DFT results

Er2Na2B2TeO10 (space group P2_1/c) was studied in r2SCAN, where its m_h* (3° from a) equals 6.2 m_e, its effective mass of holes in the b direction equals 32 m_e and its m_h* (3° from c*) equals 43 m_e.

HgBiKBr6 (space group P312) was studied in r²SCAN+rVV10, where its hole effective mass m_h* in the (001) plane equals 7.6 m_e and its hole eff. mass (c direction) equals 2.8 m_e.

C28H46Ni (space group P-1) was studied in r²SCAN+rVV10, where its hole mass 2° off [1−10] equals 6.8 m_e and its hole eff. mass (8° from c) equals 17 m_e.

Within r²SCAN+U+rVV10, C4H14N2O10Te2V2 (space group P2_1/c) is found to have a hole eff. mass (c direction) of 2.6 m_e and an effective mass of holes in the b direction of 3.6 m_e.

Within r²SCAN+U, Cr3LiCs2F12 (space group R-3m) is found to have a hole effective mass m_h* in the (001) plane of 12 m_e and a hole eff. mass (c direction) of 45 m_e.

NaCs2AsS4 (space group C2/m) was studied in r²SCAN+rVV10, where its effective mass of holes in the b direction equals 0.69 m_e, its hole mass 13° off [10−1] equals 9.5 m_e and its hole mass 8° off [101] equals 19 m_e.

SnPbTl2F6 (space group P1) was studied in r2SCAN, where its hole mass 14° off [1−11] equals 1.7 m_e, its hole mass 17° off [1−1−1] equals 2.8 m_e and its hole mass 15° off [11−1] equals 3.0 m_e.

C4H6BF4LiO2 (space group P2_12_12_1) was studied in r²SCAN+rVV10, where its hole effective mass along the a axis equals 50 m_e.

Within r²SCAN+rVV10, C9H5ClN2O2 (space group P-1) is found to have a hole effective mass at 6° from the b axis of 9.8 m_e and a m_h* (7° from c*) of 15 m_e.

Within r²SCAN+U, CrLiPO4 (space group P2_1/m) is found to have a hole eff. mass (c direction) of 4.7 m_e and an effective mass of holes in the b direction of 13 m_e.

Within r²SCAN+rVV10, SrAl2Se4 (space group Cccm) is found to have an effective mass of holes in the b direction of 0.51 m_e, a hole eff. mass (c direction) of 1.2 m_e and a hole effective mass along the a axis of 1.3 m_e.

Within r²SCAN+rVV10, BiKCl6 (space group P1) is found to have a m_h* (13° from a) of 0.89 m_e, a hole mass 20° off [1−10] of 2.5 m_e and a m_h* (6° from c*) of 20 m_e.

Ru3Sr2O8 (space group C2/m) was studied in r2SCAN, where its effective mass of holes in the b direction equals 6.1 m_e, its hole eff. mass (9° from c) equals 6.2 m_e and its effective mass of holes at 9° to the bc-plane normal equals 21 m_e.

Rb3SiH7 (space group P4/mbm) was studied in r2SCAN, where its hole effective mass m_h* in the (001) plane equals 1.4 m_e and its hole eff. mass (c direction) equals 0.96 m_e.

PuPbAg2Cl8 (space group P-1) was studied in r²SCAN+rVV10, where its hole mass 2° off [110] equals 0.57 m_e, its hole eff. mass (c direction) equals 11 m_e and its hole mass 4° off [1−10] equals 16 m_e.

YICl2 (space group C2/m) was studied in r²SCAN+rVV10, where its m_h* (3° from c*) equals 3.4 m_e, its m_h* (3° from a) equals 15 m_e and its effective mass of holes in the b direction equals 26 m_e.

Within r²SCAN+rVV10, Ga2HgTeS3 (space group P1) is found to have a hole mass 6° off [10−1] of 0.30 m_e, a hole mass 3° off the (010) normal of 1.2 m_e and a hole mass 14° off [101] of 3.1 m_e.

Within r2SCAN, Sn2PtFeTa2 (space group I-42d) is found to have a hole effective mass m_h* in the (001) plane of 1.1 m_e and a hole eff. mass (c direction) of 12 m_e.

Within r²SCAN+rVV10, N4H18Te2O10F6S2 (space group P1) is found to have a hole mass 7° off [1−1−1] of 20 m_e and a hole mass 14° off [1−11] of 31 m_e.

Within r2SCAN, IrBaO4 (space group P-1) is found to have a hole mass 36° off the (010) normal of 8.8 m_e, a hole effective mass at 41° from the b axis of 28 m_e and a hole eff. mass (34° from c) of 46 m_e.

Within r²SCAN+U, Fe3B7O13F (space group R3c) is found to have a hole eff. mass (c direction) of 48 m_e.

C28H28N2O8 (space group P-1) was studied in r²SCAN+rVV10, where its hole effective mass at 19° from the b axis equals 0.62 m_e and its m_h* (2° from a) equals 2.6 m_e.

AlFeGd3S7 (space group P6_3) was studied in r2SCAN, where its hole effective mass m_h* in the (001) plane equals 14 m_e and its hole eff. mass (c direction) equals 1.7 m_e.

Within r2SCAN, Ti2La2O5Se2 (space group C2/m) is found to have an effective mass of holes in the b direction of 0.38 m_e and a hole effective mass along the a axis of 0.66 m_e.

Within r²SCAN+U, WRhCr2O8 (space group Cmmm) is found to have a hole effective mass along the a axis of 1.5 m_e, a hole eff. mass (c direction) of 2.3 m_e and an effective mass of holes in the b direction of 6.2 m_e.

Within r2SCAN, Tl2Ni3Se4 (space group Fmmm) is found to have an effective mass of holes in the b direction of 1.1 m_e, a hole effective mass along the a axis of 1.3 m_e and a hole eff. mass (c direction) of 10 m_e.

TiRb2TeO6 (space group R3) was studied in r2SCAN, where its hole effective mass m_h* in the (001) plane equals 14 m_e and its hole eff. mass (c direction) equals 15 m_e.

Within r2SCAN, La2HAsO (space group I-4m2) is found to have a hole effective mass m_h* in the (001) plane of 0.53 m_e and a hole eff. mass (c direction) of 7.6 m_e.

Within r²SCAN+rVV10, PaSc2Cs2Se6 (space group C2/m) is found to have a hole effective mass along the a axis of 46 m_e.

Ra2RbIO6 (space group R-3) was studied in r2SCAN, where its hole effective mass m_h* in the (001) plane equals 3.8 m_e and its hole eff. mass (c direction) equals 3.7 m_e.

nickel dioxide (space group P6_3mc) was studied in r²SCAN+U+rVV10, where its hole effective mass m_h* in the (001) plane equals 3.4 m_e and its hole eff. mass (c direction) equals 5.0 m_e.

Within r2SCAN, Ca2TeO5 (space group C2/c) is found to have an effective mass of holes in the b direction of 1.0 m_e, an effective mass of holes at 6° to the bc-plane normal of 1.8 m_e and a hole eff. mass (6° from c) of 9.6 m_e.